trigonal Sn2SiC in P3m1, No. 156, uniaxial ε_[0001] = +2%, ε⊥ = 0
functional: DFT (PBEsol)
lowest optical-branch frequency at the BZ center (negative for an imaginary mode): 57.15 cm^-1

Ti6IrPd in Pm-3
functional: SevenNet-l3i5 (machine-learned potential)
lowest optical-branch frequency at the BZ center (negative for an imaginary mode): 95.35 cm^-1

margarosanite (Ca2PbSi3O9)
functional: r2SCAN meta-GGA
2p-projected electron count per O site in the occupied bands: 5.2
occupied O 2p band center relative to the valence band maximum: -2.31 eV

tetragonal Ho5Ni2Bi in I4/mcm, No. 140
functional: r2SCAN meta-GGA
N_5d(EF) of Ho in states/(eV·Ho atom): 0.90
N_3d(EF) of Ni in states/(eV·Ni atom): 0.33
N_6s(EF) of Bi in states/(eV·Bi atom): 0.028
N_6p(EF) of Bi in states/(eV·Bi atom): 0.14